Simulation summary

With r²SCAN, we obtain for cubic AlN, doped with 10^15.5 cm⁻³ Mg, grown at 750 °C with anion share 1 a position of the Fermi level at 300 K of 0.321 eV, a base-10 logarithm of the equilibrium solubility in cm⁻³ of 16.43 and a solute supersaturation Δμ of -0.377 eV. Calculations on AlN with 9% GaN, doped with 10^16.6 cm⁻³ Mg, grown at 1125 °C with anion share 1 and 10^0 bar of hydrogen, annealed at 1125 °C with r²SCAN (remark: hydrogen from H2 or its compound with the anion, whichever gives it the lower chemical potential) yield a position of the Fermi level at 300 K of 0.258 eV and an acceptor binding energy of 0.300 eV. Calculations on GeO2 containing 10^15.5 Al atoms/cm³, grown at 1000 °C and anion richness 1 (0 = anion-poor, 1 = anion-rich) with r²SCAN yield a position of the Fermi level at 300 K of 0.246 eV and a solute supersaturation Δμ of -2.21 eV.